Simulation summary

1. palladium dichloride (space group C2/m): HSE06 theoretical direct gap Eg^dir 2.60 eV
2. CsHBr2 (space group R-3m): HSE06 theoretical direct gap Eg^dir 5.69 eV
3. LiCdSb (space group F-43m): HSE06 theoretical direct gap Eg^dir 0.98 eV
4. SmKSe2 (space group R-3m): HSE06 (remark: 4f levels left out) theoretical direct gap Eg^dir 3.34 eV
5. Be3Cu2Te4 (space group P-43m): HSE06 theoretical direct gap Eg^dir 1.52 eV
6. ScNbN2 (space group P63/mmc): r2SCAN theoretical direct gap Eg^dir 0.06 eV
7. Mn2PbO4 (space group Ama2): r²SCAN+U theoretical direct gap Eg^dir 1.65 eV
8. CaMgZr2N4 (space group R3m): HSE06 theoretical direct gap Eg^dir 2.31 eV